Simulation summary

1. potassium americium chloride (KAm₂Cl₆) (P-31m): r2SCAN+rVV10 volume of the unit cell (Z = 1) 290.2 Å³
2. Ge2SSe3 (Cm): PET-MAD-S 1.6+D3(BJ) (machine-learned potential) volume of the unit cell 343.4 Å³, number of formula units Z 2
3. nickel germanide (NiGe₂) (I4/mcm): r2SCAN+rVV10 volume of the unit cell (12 atoms) 171.0 Å³
4. BaCaPt2O6 (Amm2): MACE-MPA-0 (machine-learned potential) volume of the unit cell 261.6 Å³, number of atoms in the cell 20
5. silver telluride (Ag₃Te₂) (P4mm): HSEsol+SOC volume of the unit cell 120.4 Å³, number of atoms in the cell 5
6. Au₂Cl₃F (C2): r2SCAN+D3(BJ) volume of the unit cell (12 atoms) 268.8 Å³
7. Ti₃MoPd₂ intermetallic (P-3m1): EAM (force field) volume of the unit cell 202.5 Å³, number of formula units Z 2
8. HfPd₅Zn intermetallic (P4/mmm): SG4 volume of the unit cell 110.1 Å³, number of formula units Z 1
9. Ta₂NbW₅ intermetallic (Cmmm): PET-MAD-S 1.6 (machine-learned potential) volume of the unit cell (32 atoms) 533.0 Å³, volume per atom 16.66 Å³
10. cesium silver gold oxide (Cs₆AgAuO₂) (P-6m2): DFT-r2SCAN volume of the unit cell 392.5 Å³, number of atoms in the cell 10
11. B8 AlAs: DFT-PBEsol volume of the unit cell 72.25 Å³, number of atoms in the cell 4
12. Zr3Fe8Ga (P3m1): DFT-r2SCAN volume of the unit cell (12 atoms) 172.6 Å³
13. Y2S2Se (C2): DFT-r2SCAN volume of the unit cell 546.9 Å³, number of formula units Z 4
14. W₃Mo₂ intermetallic (Fmmm): DFT-PBE volume of the unit cell (20 atoms) 320.5 Å³
15. In₄AlP₄Sb (Cm): PBEsol+D3 volume of the unit cell 517.7 Å³, number of formula units Z 2, volume per atom 25.88 Å³
16. TiGe (Cmcm): DFT (LDA) volume of the unit cell (Z = 4) 121.1 Å³
17. CoPd₂NiAl₄ intermetallic (I4mm): DFT-PBEsol volume of the unit cell 206.4 Å³, number of atoms in the cell 16
18. sinoite (Si₂ON₂): DFT-r2SCAN volume of the unit cell (20 atoms) 237.4 Å³, volume per atom 11.87 Å³
19. ScAlO₃ perovskite: DFT-r2SCAN volume of the unit cell (20 atoms) 185.4 Å³
20. Rb₂PdAu₂ intermetallic (Cmce): r2SCAN+rVV10 volume of the unit cell 549.8 Å³, number of atoms in the cell 20
21. Sc₂TiNi₃ intermetallic (P6₃/mmc): DFT-PBEsol volume of the unit cell 173.1 Å³, number of atoms in the cell 12
22. Cu₄ZnCdGe₂S₄Te₄ (P1): DFT-r2SCAN volume of the unit cell (16 atoms) 371.6 Å³
23. nickel aluminum sulfide (NiAl₂S₄) (C2/m): DFT-r2SCAN volume of the unit cell 232.7 Å³, number of atoms in the cell 14
24. AuTa (P4/mmm): DFT-PBEsol volume of the unit cell 33.87 Å³, number of formula units Z 1